First-principles data

r2SCAN run on Y4MgRu2Ag in R-3m finished: ħω_p = 4.23 eV, Fermi velocity vF (rms) = 4.82 ×10⁵ m/s, λ × ρ0 = 13.9 ×10⁻¹⁶ Ω m², minimum plasma energy ħω_p = 4.07 eV, largest intraband plasma frequency = 4.31 eV, electrical resistivity times electron mean free path (ρ·λ) for transport along the best axis = 13.3 ×10⁻¹⁶ Ω m²
r2SCAN run on monoclinic Sc₂GeO₅ in C2/c, No. 15 finished: wavenumber of the most intense Raman band = 853 cm⁻¹, percentage of the total Raman spectral area in the strongest line = 12, Raman scattering efficiency of the most intense mode = 61 ×10⁻⁹ per cm per sr, Raman scattering efficiency dS/dΩ summed over all modes = 520 ×10⁻⁹ per cm per sr, mean ε∞ = 3.77